Calculated properties

r²SCAN run on Rb2NaRuF6 (Fm-3m, no. 225) finished: volume of the conventional unit cell (Z = 4) = 614.4 Å³
r2SCAN+rVV10 run on Ag2In2SeS3 (C2, no. 5) finished: volume of the unit cell (16 atoms) = 400.2 Å³, volume per atom = 25.01 Å³
r²SCAN run on CaRuBN (P4/nmm, no. 129) finished: volume of the unit cell = 103.7 Å³, number of formula units Z = 2, volume per atom = 12.96 Å³
LDA run on MgCdSn2P4 (I-4, no. 82) finished: conventional cell volume = 387.0 Å³, number of formula units Z = 2